GW (G₀W₀@r2SCAN) predicts that Mg3TeO6 in R-3 has a calculated bandgap energy of 6.34 eV.

hybrid DFT (HSE06) predicts that BaB2C8 in C2/c has a calculated bandgap energy of 0.51 eV.

hybrid DFT (HSE06) predicts that the (110) surface of Co2GaAl in Fm-3m (10.0 Å film) has a calculated bandgap energy of 0.00 eV.

DFT (PBEsol) gives Mg2PtO4 in Cmmm a calculated bandgap energy of 1.86 eV.

hybrid DFT (HSE06) predicts that Mg2Cd4Se5S in P1 (using the Mg2Hg4Se5S cell parameters) has a calculated bandgap energy of 2.12 eV.

r2SCAN+rVV10 gives Zn2S3 in P-6m2 a calculated bandgap energy of 0.66 eV.

hybrid DFT (HSE06) gives FrYbCl3 in Pm-3m a calculated bandgap energy of 2.90 eV.

PBE0@PBE predicts that ordered MoS0.25Se0.75Te in Cm (6 GPa) has a calculated bandgap energy of 1.30 eV.